| Crystal | Space group | Case | Functional | Remark | Result |
|---|---|---|---|---|---|
| Mn24GeSi7O32F16 | No. 8 | - | r²SCAN+U | - | energy of formation -2.6 eV/atom |
| Np3LaK4O12 | No. 229 | - | r2SCAN | - | electron density of states mass 1.7 m_e; effective density of conduction states at 300 K 5.7e+19 per cm³; distance to the next conduction band of its spin 0.01 eV; distance to the conduction bottom of the other spin 0.23 eV; hole mass 10 m_e; hole density of states mass 7.0 m_e |
| Y6Fe2Ga | Immm | (010) surface | r2SCAN | - | surface energy 1.2 J/m2 |
| monoclinic zirconia | No. 14 | La–Ti defect pair (La_Zr–Ti_Zr) | r2SCAN | the host may rearrange around La_Zr–Ti_Zr(+1) | binding energy (positive if they attract) (La_Zr(0) + Ti_Zr(+1) → La_Zr–Ti_Zr(+1)) 0.55 eV |
| Ba3NF3 | No. 11 | Ba interstitial (Ba_i) | HSE06 | further charges may be stable | transition level above valence band (+2/+1) 1.83 eV; transition level below conduction band (+2/+1) 0.44 eV; transition level above valence band (+1/0) 2.06 eV; transition level below conduction band (+1/0) 0.21 eV |
| SnPb3Se4 | No. 12 | - | r2SCAN | - | shortest distance between two atoms 3.028 Å |
| Co7Na4O16 | No. 4 | - | r2SCAN | - | energy of formation -1.2 eV/atom |
| K2C6O4Br2·2H2O | P21/c | - | r²SCAN+SOC | - | r2SCAN gap with the coupling 1.53 eV |
| CdSn3GeTe3Se2 | P3m1 | - | r²SCANh | - | calculated least direct gap 0.49 eV; calculated band gap with spin-orbit coupling 0.33 eV; density 5.91 g/cm³; energy above competing phases 54 meV/atom |
| Pt3SrSb2 | No. 12 | - | r2SCAN | - | energy of formation -0.7 eV/atom |
| Cu3BrCl3 | No. 176 | - | r²SCAN+rVV10 | - | site moments (Cu) 0.10 μB |
| Pr2Zr2O5S2 | I4/mmm | at 10 GPa | PBEsol | - | change in volume -6.546 % |
| Cr4Ca3SrO8 | No. 25 | - | r²SCAN+U | - | volume 13 Å³/atom |
| Al4BaSb2O12 | No. 87 | for T = 600 K | r2SCAN | - | lattice thermal conductivity within one 100 nm grain (a) 2.9 W/(m K); lattice thermal conductivity within one 100 nm grain (b) 2.9 W/(m K); lattice thermal conductivity within one 100 nm grain (c) 4.0 W/(m K) |
| WZr2N3 | No. 164 | - | r2SCAN | - | calculated band gap 0.0 eV |
| GaAlBAs3 | C2221 | - | r2SCAN | - | lowest optical phonon at the zone centre (negative if imaginary) 92.44 cm⁻¹; mean lattice thermal conductivity at 300 K 40.32 W/(m K); mean lattice thermal conductivity at 300 K with a single isotope of each element 41.19 W/(m K) |